First-principles data

Within DFT-r2SCAN, Ca5AgAu2 [I4/mcm] is found to have a number of interstitial electrons per formula unit of 0.11.
Within DFT-r2SCAN, CuAuBe4 [F-43m] is found to have a number of interstitial electrons per formula unit of 3.37.
Ca6Ni2Bi [Immm] was studied in DFT-r2SCAN, where its number of interstitial electrons per formula unit equals 1.05.
La2OI3 [C2/m] was studied in r2SCAN+rVV10, where its number of interstitial electrons per formula unit equals 0.10.
Hf3ZrN [Immm] was studied in DFT-r2SCAN, where its number of interstitial electrons per formula unit equals 0.02.
Within DFT-r2SCAN, Sr5Ga2Sb [I4/mcm] is found to have a number of interstitial electrons per formula unit of 0.17.
Within DFT-r2SCAN, Y6C2S [C2/m] is found to have a number of interstitial electrons per formula unit of 0.55.
Within DFT-r2SCAN, Ba5Sr2Au [Cmc21] is found to have a number of interstitial electrons per formula unit of 0.08.
Within DFT-r2SCAN, Sc8Ga2Si [C2/m] is found to have a number of interstitial electrons per formula unit of 0.27.